Calculations on Rb3GdV2O8 [P-3m1] with r2SCAN yield an average spin moment per Gd atom including induced moments of 7 Bohr magnetons.
With r2SCAN+rVV10, we obtain for MnH2S2 [C2/m] an average spin moment per Mn atom including induced moments of 3 Bohr magnetons.